At the rev-vdW-DF2 level, 1T-HfSe2 shows a cell volume V of 75.71 Å³ and a number of atoms in the cell of 3.

At the DFT (r2SCAN) level, K2Nb3F9 (C2/m) shows a unit cell volume (56 atoms) of 906.1 Å³.

According to SevenNet-0 (machine-learned potential), HfNb2Al4 (I4/mmm) has a cell volume of 248.2 Å³ and a number of formula units Z of 2.

At the DFT (r2SCAN) level, Li4Pd (I4/m) shows a unit cell volume of 153.9 Å³, a number of formula units Z of 2 and a volume per atom of 15.39 Å³.